Calculated properties

[DFT (PBEsol)] Li4AgCl3Br2 in Immm: static dielectric constant ε_0 = 20.8
[DFT (r2SCAN)] Ca2(CO3)I2 in P321: magnetization M = 0.00 μ_B/atom
[DFT (r2SCAN)] Fe11Co3Au2 in #221: enthalpy of formation = 0.03 eV atom⁻¹
[DFT (r2SCAN)] TiMo2 in #139 (remark: without LO-TO splitting): highest optical phonon frequency at Γ = 271 1/cm
[hybrid DFT (HSE06)] Na3CoH6 in #148: theoretical energy gap = 4.44 eV
[DFT (r2SCAN)] SrZn2 in #191: ρ = 4.84 g/cm³, atomisation energy per atom = 1.83 eV atom⁻¹, N(E_F) = 0.70 per eV per atom
[r2SCAN+rVV10] BiSbBr2 in #12: effective hole mass m_h* along the direction of largest mass = 0.76 m_e, splitting between the top two valence bands at the VBM = 0.75 eV, minimum CB to CB+1 separation ΔE_min around the CBM = 0.01 eV, smallest separation ΔE_min to the next band for near-edge hole states = 0.65 eV, averaged effective mass of the heavier carrier type (electron or hole) = 0.44 m_e
[r2SCAN+rVV10] LiCaBN2 in #129: ρ = 2.30 g/cm³, energy relative to competing phases = 53 meV/atom, atomisation energy per atom = 5.16 eV atom⁻¹